First-principles data

Hf2ZrS (space group Cmcm) | r²SCAN | unscreened Drude plasma frequency ħω_p: 2.97 eV | smallest principal value of unscreened ħω_p: 2.56 eV | energy of the lowest-lying plasmon: 19.24 eV | localized surface plasmon resonance quality factor −ε1/ε2 at 633 nm: 0.04 | solar absorptance of an opaque sample: 42 % | luminous transmittance T_lum for a 10 nm thin film: 21 %
Al4Ta (space group I4/m) | r²SCAN | unscreened Drude plasma frequency ħω_p: 4.23 eV | smallest principal value of unscreened ħω_p: 3.33 eV | energy of the lowest-lying plasmon: 17.73 eV | solar absorptance of an opaque sample: 45 % | luminous transmittance T_lum for a 10 nm thin film: 13 % | hyperbolic bandwidth: 0.00 eV
Ga3PtSc2 (space group Fmmm) | r²SCAN | unscreened Drude plasma frequency ħω_p: 3.85 eV | smallest principal value of unscreened ħω_p: 2.75 eV | energy of the lowest-lying plasmon: 13.88 eV | solar absorptance of an opaque sample: 44 % | luminous transmittance T_lum for a 10 nm thin film: 22 % | hyperbolic bandwidth: 0.00 eV
PdSnTe (space group Pca21) | r²SCAN | unscreened Drude plasma frequency ħω_p: 1.59 eV | smallest principal value of unscreened ħω_p: 1.44 eV | energy of the lowest-lying plasmon: 15.67 eV | solar absorptance of an opaque sample: 42 % | luminous transmittance T_lum for a 10 nm thin film: 15 % | hyperbolic bandwidth: 0.00 eV
InNb2Pd8 (space group C2/m) | r²SCAN | unscreened Drude plasma frequency ħω_p: 2.80 eV | smallest principal value of unscreened ħω_p: 2.45 eV | solar absorptance of an opaque sample: 38 % | luminous transmittance T_lum for a 10 nm thin film: 18 % | hyperbolic bandwidth: 0.00 eV | mean imaginary dielectric constant ε₂ due to interband transitions at wavelengths of 800 to 2500 nm: 52
Ag16Ca6P (space group Im-3m) | r²SCAN | unscreened Drude plasma frequency ħω_p: 3.11 eV | energy of the lowest-lying plasmon: 8.86 eV | localized surface plasmon resonance quality factor −ε1/ε2 at 633 nm: 1.3 | solar absorptance of an opaque sample: 30 % | luminous transmittance T_lum for a 10 nm thin film: 42 % | mean imaginary dielectric constant ε₂ due to interband transitions at wavelengths of 800 to 2500 nm: 42
Zr2NbRu3 (space group Cmmm) | r²SCAN | unscreened Drude plasma frequency ħω_p: 4.67 eV | smallest principal value of unscreened ħω_p: 3.86 eV | energy of the lowest-lying plasmon: 11.59 eV | solar absorptance of an opaque sample: 42 % | luminous transmittance T_lum for a 10 nm thin film: 17 % | hyperbolic bandwidth: 0.00 eV
Ta2Nb3W (space group Cmmm) | r²SCAN | unscreened Drude plasma frequency ħω_p: 7.25 eV | smallest principal value of unscreened ħω_p: 6.91 eV | energy of the lowest-lying plasmon: 11.72 eV | localized surface plasmon resonance quality factor −ε1/ε2 at 633 nm: 0.02 | solar absorptance of an opaque sample: 33 % | luminous transmittance T_lum for a 10 nm thin film: 24 %
GeLa4S2Se (space group P2/m) | r²SCAN+rVV10 | unscreened Drude plasma frequency ħω_p: 3.69 eV | smallest principal value of unscreened ħω_p: 3.55 eV | energy of the lowest-lying plasmon: 11.92 eV | solar absorptance of an opaque sample: 61 % | luminous transmittance T_lum for a 10 nm thin film: 56 % | hyperbolic bandwidth: 0.00 eV
Hf2NPt (space group Cmcm) | r²SCAN | unscreened Drude plasma frequency ħω_p: 4.19 eV | smallest principal value of unscreened ħω_p: 2.99 eV | energy of the lowest-lying plasmon: 15.07 eV | solar absorptance of an opaque sample: 45 % | luminous transmittance T_lum for a 10 nm thin film: 26 % | hyperbolic bandwidth: 0.00 eV
RhTaTiW (space group P4mm) | r²SCAN | unscreened Drude plasma frequency ħω_p: 3.58 eV | smallest principal value of unscreened ħω_p: 2.46 eV | energy of the lowest-lying plasmon: 13.43 eV | localized surface plasmon resonance quality factor −ε1/ε2 at 633 nm: 0.25 | solar absorptance of an opaque sample: 37 % | luminous transmittance T_lum for a 10 nm thin film: 15 %
I5PtTl2 (space group Fmmm) | r²SCAN+rVV10 | unscreened Drude plasma frequency ħω_p: 2.27 eV | smallest principal value of unscreened ħω_p: 0.06 eV | energy of the lowest-lying plasmon: 1.44 eV | interband absorption edge: 1.34 eV | transparency window width above the plasmon energy: 0.00 eV | solar absorptance of an opaque sample: 72 %
Nb3Ru4Cu (space group I4/mmm) | r²SCAN | unscreened Drude plasma frequency ħω_p: 2.86 eV | energy of the lowest-lying plasmon: 14.15 eV | solar absorptance of an opaque sample: 39 % | luminous transmittance T_lum for a 10 nm thin film: 10 % | hyperbolic bandwidth: 0.00 eV | mean imaginary dielectric constant ε₂ due to interband transitions at wavelengths of 800 to 2500 nm: 39
Dy3Sc2S7 (space group C2/m) | r²SCAN | unscreened Drude plasma frequency ħω_p: 2.05 eV | smallest principal value of unscreened ħω_p: 0.74 eV | energy of the lowest-lying plasmon: 1.17 eV | interband absorption edge: 0.73 eV | transparency window width above the plasmon energy: 0.00 eV | solar absorptance of an opaque sample: 76 %
ZrNi2Rh (space group P4/mmm) | r²SCAN | unscreened Drude plasma frequency ħω_p: 4.05 eV | smallest principal value of unscreened ħω_p: 3.95 eV | energy of the lowest-lying plasmon: 9.69 eV | solar absorptance of an opaque sample: 43 % | luminous transmittance T_lum for a 10 nm thin film: 9 % | hyperbolic bandwidth: 0.00 eV
europium digermanide (space group Cmmm) | r²SCAN | unscreened Drude plasma frequency ħω_p: 3.95 eV | smallest principal value of unscreened ħω_p: 2.91 eV | energy of the lowest-lying plasmon: 13.45 eV | localized surface plasmon resonance quality factor −ε1/ε2 at 633 nm: 0.33 | solar absorptance of an opaque sample: 40 % | luminous transmittance T_lum for a 10 nm thin film: 28 %